{"formula": "W3TiSi8", "sg": "Immm", "xc": "PET-OMat-S (machine-learned potential)", "unit cell volume [Å³]": 330.0, "number of formula units Z": 2, "volume per atom [Å³]": 13.75}
{"formula": "Al4AsSb3", "sg": "Amm2, #38", "xc": "DFT (PBEsol)", "cell volume V (16 atoms) [Å³]": 442.5}